{"formula": "Mg₃CdTe₄", "sg": "P-43m", "xc": "r2SCAN+rVV10", "volume of the unit cell [Å³]": 269.4, "number of atoms in the cell": 8}